| Compound | Symmetry | System | Theory | Result | experiment |
|---|---|---|---|---|---|
| Ca2Pd4Ga3Sn intermetallic | #115 | - | r2SCAN | volume 19.6 Å3/atom | - |
| Sr2Pd2Ge (strontium palladium germanide) | #43 | (100) face, top layer half a plane of Ge, then SrPd, SrPd, Ge and SrPd | r2SCAN | work function Φ 2.97 eV | - |
| Lu2Ac2Te5S | #8 | (010) biaxial strain, ε = -0.8% | PET-MAD-S 1.6 (machine-learned potential) | lowest zone-centre optic mode frequency (negative when imaginary) 39.91 1/cm | - |
| rhodium monogermanide | #62 | - | r2SCAN | calculated band gap Eg 0.00 eV | band gap 0 eV (B31 (MnP type), a metal, no gap) |